Calculated properties

* Al3Hf2C4 in R-3m, No. 166: DFT (r2SCAN) volume of the unit cell (hexagonal axes, Z = 6) 633.4 Å³
* Ga4AlNAs4 in I-4m2: GFN1-xTB (tight binding) volume of the unit cell (Z = 2) 418.3 Å³
* AuRbS2 in P4/mbm, No. 127: PET-MAD-S 1.6+D3(BJ) (machine-learned potential) cell volume V 207.7 Å³, number of formula units Z 2, volume per atom 25.96 Å³
* Pb3Ge2Sn in I-4m2, No. 119: PET-MAD-S 1.6 (machine-learned potential) unit cell volume (12 atoms) 407.1 Å³